Q: What does r2SCAN+rVV10 give for TeO2F2 (P4/mmm, no. 123)?
A: The mean electron mass is 0.52 m_e.

Q: What does SOGGA give for Heusler TiRu2Al (Fm-3m, no. 225)?
A: The volume is 14 Å³/atom.